First-principles data

According to r²SCAN+rVV10, BaAuScTe3 (P21/m) has a m_e* (DOS) of 0.55 m_0, an effective DOS N_c (T = 300 K) of 1e+19 per cm³, an energy distance from the lowest conduction band to the next of 0.23 eV, a hole effective mass m_h* of 0.37 m_0, a density of states effective mass of holes of 0.51 m_0 and an effective density of states for holes at T = 300 K of 9.2e+18 per cm³. According to r²SCAN and r²SCAN+rVV10, MgCdTe2 (Amm2) has an electronic part of the relative permittivity (ε_el) of 5.93, a lattice contribution to the static dielectric constant of 2.57, a real part of the refractive index of 2.44, an optical anisotropy Δn of 0.137, a R (below E_g) of 0.175 and an electronic dipole polarizability of 20.2 Å³ per formula unit. According to r²SCAN, Ga3B2As4Sb (Cm) has a lowest optical phonon frequency at Γ (imaginary shown as negative) of 56.21 cm-1. At the r²SCAN level, La9Co2In3 (P-3m1) shows a ΔH_f of -0.33 eV per atom. At the r²SCAN level, Sc2HfS4 (Cmmm) shows a DOS at E_F of 0.41 per eV per atom. According to HSE06 + SOC, hole carriers in BGGSe (BaGa2GeSe6) (P1) has a maximum S²σ/τ at 300 K for abs(S) ≥ 100 μV/K of 14 ×10¹⁰ W/(m K² s). At the r²SCAN+rVV10 level, the (0001) surface of SrSb2Te4 (R-3m) shows a surface ionization potential of 5.45 eV. According to r²SCAN, CaZn2Al2Ge2 (P-3m1) has a mean atomic volume of 20.5 Å³ per atom. At the HSE level, CaHfAs2 (R-3m) shows a computed E_g of 0.00 eV. According to vdW-DF2, Mg5TaO6 (C2/m) (remark: doubtful: a missing or small moment may come from starting with too little spin, or none) has a ΔH_f of -2.59 eV per atom. According to r²SCAN, Ba2Sr5 (C2/m) has a shortest Sr–Sr distance of 4.18 Å and a nearest-neighbour bond length d(Ba–Sr) of 4.22 Å. At the r²SCAN level, ScZr2Ti3N6 (C2/m) shows a ρλ figure of merit along the worst transport axis of 10.1 ×10⁻¹⁶ Ω m². At the r²SCAN level, full-Heusler Rh2MnGe shows a DOS at E_F of 0.28 per eV per atom. According to r²SCAN, Ba7Pd2In2 (Cmmm) has a Ba 5d contribution to N(E_F) in states per eV per Ba atom of 0.92, a Pd 4d contribution to N(E_F) in states per eV per Pd atom of 0.071, an In 5s contribution to N(E_F) in states per eV per In atom of 0.041 and an In 5p contribution to N(E_F) in states per eV per In atom of 0.78. At the r²SCAN+rVV10 level, Cs2PtAs2S6 (P-3) shows a nearest-neighbour bond length d(As–S) of 2.27 Å, a nearest-neighbour bond length d(Pt–S) of 2.40 Å and a nearest-neighbour bond length d(Cs–S) of 3.49 Å. According to r²SCAN+rVV10, MgIn2SnAs4 (I-42m) (temperature: 600 K) has a size of cubic forces relative to harmonic forces in per cent for classical thermal motion of 26, a four-phonon scattering as a percentage of all scattering of heat-carrying phonons of 23 and a percent of lattice heat conduction due to interband phonon tunneling of 2. According to LDA+U, Fe2TiO5 (C2/m) has a spin-spiral rotation angle per unit length (generalized Bloch theorem) of 437 ° per nm. According to r²SCAN+rVV10, La3Mg2Bi6 (C2/m) has an average net Bader charge per La atom of 1.50 e, an average net Bader charge per Mg atom of 1.47 e and an average net Bader charge per Bi atom of -1.24 e. At the r²SCAN+rVV10 level, β-hafnium nitride iodide (temperature: 600 K) shows a size of cubic forces relative to harmonic forces in per cent for classical thermal motion of 18, a four-phonon scattering as a percentage of all scattering of heat-carrying phonons of 12 and a percent of lattice heat conduction due to interband phonon tunneling of 2. According to r²SCAN + SOC, hole carriers in AuNb(PO4)2 (C2/m) (remark: The undoped crystal's own electrons and holes change the coefficient by 10 μV/K or more up to 10¹⁹ per cm³ at 900 K, and the second set's often at heavier doping and lower temperature too. Those values hang on the gap, and on giving electrons and holes the same relaxation time. r2SCAN usually makes a gap too narrow. HSE06 gives these bands a gap of 2.25 eV; The holes are so heavy that they may hop rather than move in bands, which the calculation assumes) has a Seebeck coefficient S at T = 600 K and doping concentration 1e+18 cm⁻³ of 784 μV K⁻¹, a Seebeck coefficient S at T = 600 K and doping concentration 1e+19 cm⁻³ of 585 μV K⁻¹, a Seebeck coefficient S at T = 600 K and doping concentration 1e+20 cm⁻³ of 386 μV K⁻¹ and a Seebeck coefficient S at T = 600 K and doping concentration 1e+21 cm⁻³ of 182 μV K⁻¹. At the r²SCAN with HSE06 band edges level, phosphorus on the silicon site in calcium silicon nitride (CaSiN2) (Pbca) (8c position, (x, y, z) = (0.23, 0.52, 0.81), growth chemical potentials minimizing the defect's E_form) (remark: further charges may be stable) shows a formation energy at the VBM for charge state +1 of -2.01 eV and a formation energy at the VBM for charge state -1 of 6.07 eV. At the r²SCAN level, Hf2FeCo3 (R-3m) shows an average net Bader charge per Hf atom of 1.39 e, an average net Bader charge per Fe atom of -0.41 e and an average net Bader charge per Co atom of -0.79 e. According to r²SCAN+rVV10, LaY2ScSe6 (R3) (temperature: 600 K) has a size of cubic forces relative to harmonic forces in per cent for classical thermal motion of 28, a four-phonon scattering as a percentage of all scattering of heat-carrying phonons of 15 and a percent of lattice heat conduction due to interband phonon tunneling of 30. At the r²SCAN with HSE06 band edges level, Al vacancy in Ca5Al2P6 (Pbam) (in the growth that favours it most) shows a formation energy at the VBM for charge state +3 of 2.31 eV, a formation energy at the VBM for charge state +2 of 2.38 eV, a formation energy at the VBM for charge state +1 of 2.08 eV and a formation energy at the VBM for charge state -1 of 3.18 eV. At the r²SCAN level, a complex of magnesium on the hafnium site and scandium on the hafnium site in monoclinic hafnia (remark: the host may rearrange around Mg_Hf–Sc_Hf(+1)) shows a (+/0) defect level above the top of the valence band of -0.15 eV. According to r²SCAN, La3Zr7Ir4 (C2/m) has a bare plasma frequency ω_pl of 2.21 eV, an rms Fermi velocity ⟨v_F²⟩^(1/2) of 2.20 ×10⁵ m/s, a product of resistivity and mean free path of 24.1 ×10⁻¹⁶ Ω m², a min. plasma freq. of 2.02 eV, a largest principal value of ω_p of 2.47 eV and a ρλ product along the best axis of 19.0 ×10⁻¹⁶ Ω m². At the HSE level, PtNiCoAl3 (P4mm) shows a DOS within ~0.2 eV of E_F of 0.269 states/eV per atom. At the r²SCAN level, Zn5Al (Amm2) shows a stiffness matrix element C11 of 63.1 GPa, a stiffness matrix element C12 of 64.3 GPa, a stiffness matrix element C13 of 59.3 GPa, a stiffness matrix element C22 of 151 GPa, a stiffness matrix element C23 of 73.2 GPa and a stiffness matrix element C33 of 169 GPa. At the TASK level, Li2SrSe2 (P-3m1) shows a reciprocal of the direction-averaged inverse hole effective mass of 0.652 m_0. According to r²SCAN, La2ZrS5 (Pnma) (temperature: 600 K) has a 50% quantile of the κ_L-weighted phonon frequency distribution for a 100 nm grain size of 50 cm-1 and a 90% quantile of the κ_L-weighted phonon frequency distribution for a 100 nm grain size of 146 cm-1. At the r²SCAN+rVV10 level, Ca3N (P63/mcm) shows a computed E_g of 0.00 eV. At the r²SCAN+U level, NiFeIrO6 (P-31c) shows an EFG tensor eigenvalue V_zz for Ni of 0.53 ×10²¹ V/m², an asymmetry parameter of the electric field gradient at Ni of 0.00, a magnitude of C_Q(Ni) of 2.09 MHz, a highest NQR transition frequency for Ni of 1.05 MHz, an EFG tensor eigenvalue V_zz for Fe of 0.83 ×10²¹ V/m² and an asymmetry parameter of the electric field gradient at Fe of 0.00.